Simulation summary

Q: What does r²SCAN give for MgAl2SiO6 (Pnma)?
A: The cell volume V is 738.4 Å³ and the number of atoms in the cell is 80.

Q: What does r²SCAN+rVV10 give for EuBr2 (Pa-3)?
A: The cell volume V is 405.1 Å³, the number of formula units Z is 4 and the volume per atom is 33.76 Å³.

Q: What does LDA give for Cu2ZnSnS4 (Fmm2)?
A: The cell volume V (32 atoms) is 613.2 Å³.

Q: What does r²SCAN+rVV10 give for KSrSc2Zn8 (P6/mmm)?
A: The cell volume V is 255.8 Å³, the number of formula units Z is 1 and the volume per atom is 21.32 Å³.

Q: What does LDA give for fcc Co?
A: The cell volume V is 40.69 Å³ and the number of atoms in the cell is 4.

Task: estimate the r²SCAN result for CaEuPb (Pnma).
Answer: cell volume V (Z = 4) 410.5 Å³ and volume per atom 34.21 Å³

Task: estimate the r²SCANh result for CoAuO2 (P63/mmc).
Answer: cell volume V (Z = 2) 86.96 Å³

Q: What does optPBE-vdW give for Sn2Ge4SiC (Fmm2)?
A: The cell volume V is 733.8 Å³, the number of atoms in the cell is 32 and the volume per atom is 22.93 Å³.

Task: estimate the r²SCAN result for ScCo4In (P6_3mc).
Answer: cell volume V 331.4 Å³ and number of atoms in the cell 24

Q: What does PET-OMat-S (machine-learned potential) give for CoCu3 (C2/m)?
A: The cell volume V (Z = 2) is 92.45 Å³.

Q: What does r²SCAN give for Au3TaSe4 (Imm2)?
A: The cell volume V is 938.0 Å³ and the number of atoms in the cell is 32.

Task: estimate the PBEsol result for Cu3Sc (I4/mmm).
Answer: cell volume V (Z = 2) 108.9 Å³

Q: What does mBEEF give for SrPt2Ga3 (P6/mmm)?
A: The cell volume V (Z = 1) is 111.6 Å³.

Q: What does r²SCAN+D4 give for Bi2S3 (R-3m)?
A: The cell volume V (hexagonal axes, Z = 3) is 395.7 Å³ and the volume per atom is 26.38 Å³.

Q: What does r²SCAN+D3 give for RbSb4F13 (P1)?
A: The cell volume V is 312.8 Å³, the number of formula units Z is 1 and the volume per atom is 17.38 Å³.

Task: estimate the rigid-ion Morse (force field) result for anatase-type ZrO2.
Answer: cell volume V 171.0 Å³, number of formula units Z 4 and volume per atom 14.25 Å³

Q: What does PBEsol give for LiSiGeAs3 (Cc)?
A: The cell volume V is 529.3 Å³ and the number of formula units Z is 4.

Task: estimate the PBEsol result for WSiC2 (P3m1).
Answer: cell volume V 46.20 Å³ and number of atoms in the cell 4

Q: What does PBEsol give for La2CoNiO6 (R-3) (remark: doubtful)?
A: The cell volume V (hexagonal axes, 30 atoms) is 329.4 Å³ and the volume per atom is 10.98 Å³.

Q: What does r²SCAN give for BaCu5S4 (Imm2)?
A: The cell volume V is 351.4 Å³ and the number of atoms in the cell is 20.

Task: estimate the r²SCAN+rVV10 result for CsPt2Ga (I-42d).
Answer: cell volume V (16 atoms) 423.4 Å³

Task: estimate the HSE06 result for Ca2RhNbO6 (P2_1/c).
Answer: cell volume V 232.2 Å³, number of atoms in the cell 20 and volume per atom 11.61 Å³

Q: What does vdW-DF2 give for RbKPdBrCl3 (Pm)?
A: The cell volume V (7 atoms) is 230.5 Å³ and the volume per atom is 32.93 Å³.

Q: What does r²SCAN give for SrHg2Al2 (I4/mmm)?
A: The cell volume V (Z = 2) is 233.8 Å³.